Simulation summary

When the PtGeSe(010)/orthorhombic SrZrO₃(010) heterojunction is calculated with r²SCAN+rVV10 with HSE06 band edges, the VBO (PtGeSe − SrZrO₃) is 0.62 eV and the CBO (PtGeSe − SrZrO₃) is -3.78 eV.
When the TiO₂(110) [P4₂/mnm]/PdS(110) heterojunction is calculated with r²SCAN+rVV10 with HSE06 band edges, the VBO (TiO₂ − PdS) is -2.20 eV and the CBO (TiO₂ − PdS) is 0.29 eV.